First-principles data

Formula	Symmetry	Method	Result
fcc copper	-	HSEsol	cell volume (4 atoms) 45.92 Å³
orthorhombic Ni₂CrS₄	Imma	r2SCAN	cell volume (Z = 4) 445.8 Å³
In4N3Sb	Pm	PBEsol	cell volume 153.1 Å³; number of formula units Z 1
triclinic Bi₁₄MoO₂₄	P1	r2SCAN	cell volume (Z = 1) 665.0 Å³
orthorhombic La₂Pt₄Al₃	Cmce	r2SCAN	cell volume 686.9 Å³; number of atoms in the cell 36
CsLi4CrTe4	Imma	r2SCAN	cell volume 1202 Å³; number of formula units Z 4
orthorhombic PdCoNiSi₆	Imm2	MACE-MPA-0 (machine-learned potential)	cell volume (Z = 2) 254.5 Å³
orthorhombic Ti₃Pd₂PtGe₂Si	Amm2	PET-OMat-S (machine-learned potential)	cell volume (Z = 2) 279.6 Å³; volume per atom 15.53 Å³
Tl2TaSBr5	I4mm	PBEsol	cell volume 524.1 Å³; number of formula units Z 2; volume per atom 29.12 Å³
rhombohedral Ni₃Ti₂S₂	R3̄m	PBEsol	cell volume (hexagonal axes) 273.5 Å³; number of formula units Z 3
orthorhombic Sr₂Bi₂O₇	Imma	HSE06	cell volume (Z = 4) 659.6 Å³
VAg2	C2/m	r2SCAN	cell volume 197.6 Å³; number of formula units Z 4; volume per atom 16.46 Å³
InAsS3	Cmc21	r²SCAN+rVV10	cell volume 436.0 Å³; number of atoms in the cell 20
SrCaMg2O8	P-1	PBEsol	cell volume 137.4 Å³; number of atoms in the cell 12
trigonal In₃Al₃Sb₄As₂	P3m1	PBEsol	cell volume 356.3 Å³; number of formula units Z 1; volume per atom 29.69 Å³
hexagonal Sc₂VFe₃	P6₃/mmc	r2SCAN	cell volume 183.1 Å³; number of formula units Z 2
trigonal BeGeAs₂	P3m1	PET-MAD-S 1.6 (machine-learned potential)	cell volume 80.21 Å³; number of formula units Z 1
monoclinic BiSb₃SeTe₅	Cm	SevenNet-0+D3(BJ) (machine-learned potential)	cell volume 620.9 Å³; number of atoms in the cell 20
tetragonal GaGe₂Sb	I4̄2d	PET-OMat-S (machine-learned potential)	cell volume 435.6 Å³; number of formula units Z 4
orthorhombic Ca₄NiO₅	Imm2	r²SCAN+U	cell volume 260.8 Å³; number of atoms in the cell 20
orthorhombic Lu₂Co₃Si₅	Ibam	PBE	cell volume (Z = 4) 576.5 Å³
orthorhombic Al₅P₃As₂	Imm2	GFN1-xTB (tight binding)	cell volume 428.7 Å³; number of atoms in the cell 20; volume per atom 21.43 Å³
orthorhombic La₂Lu₃YMoSb₂	Pmm2	r2SCAN	cell volume 266.5 Å³; number of formula units Z 1
trigonal ScInAlN₃	P3m1	PET-OMAD-S (machine-learned potential)	cell volume (6 atoms) 63.97 Å³; volume per atom 10.66 Å³
Hf2Se5S	Pm	rev-vdW-DF2	cell volume 182.4 Å³; number of formula units Z 1; volume per atom 22.80 Å³
monoclinic Al₂S₂Se	C2/m	r²SCAN+D3(BJ)	cell volume 419.8 Å³; number of formula units Z 4; volume per atom 20.99 Å³
Li2MnN2	P-3m1	AM05	cell volume (5 atoms) 41.35 Å³; volume per atom 8.270 Å³
tetragonal SrNiPdSn₂	P4/nmm	PBEsol	cell volume 216.5 Å³; number of formula units Z 2; volume per atom 21.65 Å³
rhombohedral MgHg₂ZnS₄	R3m	r2SCAN	cell volume (hexagonal axes) 563.0 Å³; number of formula units Z 3; volume per atom 23.46 Å³
monoclinic BiSb₃Se₂Te₄	Cm	PBE+D4	cell volume (Z = 2) 613.7 Å³; volume per atom 30.69 Å³
cubic TiNi₄Al	F4̄3m	PBEsol	cell volume (24 atoms) 285.2 Å³
orthorhombic Ba₅Pt₂Au₂	Cmce	r2SCAN	cell volume 1214 Å³; number of atoms in the cell 36